Calculated properties

## Nb2CAs MAX phase
r²SCAN results
hyperbolic bandwidth: 0.00 eV
CIELAB chroma C*ab: 7
lightness index L*: 77
a* (CIE 1976 L*a*b*): 1
CIE 1976 colour parameter b*: 6
minimum plasma energy over polarizations: 4.85 eV

## intermetallic SrCd4 (Imma, no. 74)
r²SCAN results
hyperbolic bandwidth: 0.00 eV
CIELAB chroma C*ab: 2
lightness index L*: 91
a* (CIE 1976 L*a*b*): 0.00
CIE 1976 colour parameter b*: 2
minimum plasma energy over polarizations: 5.25 eV

## intermetallic CuHg2 (P4/mmm, no. 123)
r²SCAN+rVV10 results
hyperbolic bandwidth: 0.00 eV
CIELAB chroma C*ab: 4
lightness index L*: 89
a* (CIE 1976 L*a*b*): -3
CIE 1976 colour parameter b*: 1
minimum plasma energy over polarizations: 7.36 eV

## barium copper arsenide (BaCu6As2) (P4/mmm, no. 123)
r²SCAN results
hyperbolic bandwidth: 0.00 eV
CIELAB chroma C*ab: 7
lightness index L*: 74
a* (CIE 1976 L*a*b*): -3
CIE 1976 colour parameter b*: 7
minimum plasma energy over polarizations: 3.62 eV

## intermetallic Pt3Ga7 (Im-3m, no. 229)
r²SCAN results
hyperbolic bandwidth: 0.00 eV
CIELAB chroma C*ab: 5
lightness index L*: 79
a* (CIE 1976 L*a*b*): -2
CIE 1976 colour parameter b*: 5
minimum plasma energy over polarizations: 4.98 eV

## yttrium indium germanide (Y2InGe2) (P4/mbm, no. 127)
r²SCAN results
hyperbolic bandwidth: 0.00 eV
lightness index L*: 77
minimum plasma energy over polarizations: 3.44 eV

## intermetallic Li3Sn (P3m1, no. 156)
r²SCAN results
hyperbolic bandwidth: 0.00 eV
CIELAB chroma C*ab: 15
lightness index L*: 67
a* (CIE 1976 L*a*b*): 12
CIE 1976 colour parameter b*: -8
minimum plasma energy over polarizations: 2.19 eV

## intermetallic BaMg3Zn2 (P6/mmm, no. 191)
r²SCAN results
hyperbolic bandwidth: 0.00 eV
CIELAB chroma C*ab: 1
lightness index L*: 85
a* (CIE 1976 L*a*b*): 1
CIE 1976 colour parameter b*: -1
minimum plasma energy over polarizations: 4.51 eV